Calculated properties

With r2SCAN, we obtain for Cu4Ga3FeS8 (space group C2) a unit-cell volume of 593.1 Å³ and a number of formula units Z of 2.
With PBEsol, we obtain for PbN3Cl (space group P21/m) a unit-cell volume of 166.4 Å³ and a number of formula units Z of 2.
With r2SCAN, we obtain for Ba16GdSc14AlO40 (space group Pm) a unit-cell volume (Z = 1) of 1127 Å³ and a volume per atom of 15.65 Å³.
Calculations on Ga3Al2As5 (space group Imm2) with r2SCAN yield a unit-cell volume of 456.2 Å³ and a number of formula units Z of 2.
With PBEsol, we obtain for CoPd7 (space group Fm-3m) a unit-cell volume of 453.8 Å³, a number of atoms in the cell of 32 and a volume per atom of 14.18 Å³.
Calculations on 3R-Ta2CS2 (space group R-3m) with r2SCAN+rVV10 yield a unit-cell volume (hexagonal axes, Z = 3) of 237.3 Å³ and a volume per atom of 15.82 Å³.
With LDA, we obtain for GaSe (space group Pnnm) a unit-cell volume of 177.7 Å³, a number of formula units Z of 4 and a volume per atom of 22.21 Å³.
With r2SCAN, we obtain for Al4GeS7 (space group Pmn21) a unit-cell volume (24 atoms) of 573.6 Å³.
Calculations on TiBr2 (space group R3m) with rev-vdW-DF2 yield a unit-cell volume (hexagonal axes, Z = 3) of 203.5 Å³.
Calculations on scheelite ZrGeO4 with LDA yield a unit-cell volume of 243.1 Å³, a number of formula units Z of 4 and a volume per atom of 10.13 Å³.
With HISS, we obtain for Cs2TeBr4I2 (space group I4/mmm) a unit-cell volume of 737.2 Å³, a number of atoms in the cell of 18 and a volume per atom of 40.95 Å³.
Calculations on VRhPtPd (space group P4mm) with HSE06 yield a unit-cell volume (Z = 1) of 56.27 Å³ and a volume per atom of 14.07 Å³.
With rev-vdW-DF2, we obtain for SbOCl (space group P4/nmm) a unit-cell volume of 106.9 Å³ and a number of formula units Z of 2.
Calculations on La7YAg8O16 (space group P-1) with r2SCANh yield a unit-cell volume (Z = 1) of 607.7 Å³.
Calculations on HgZn2Sb3 (space group P21/c) with r2SCAN yield a unit-cell volume of 654.5 Å³ and a number of formula units Z of 4.
Calculations on MnFe (space group P-3m1) with PBEsol yield a unit-cell volume of 60.95 Å³ and a number of formula units Z of 3.